Calculated properties

* Hf2N2O in C2/c: SevenNet-l3i5+D3(BJ) (machine-learned potential) energy relative to the P2/c ordering -27.53 meV/atom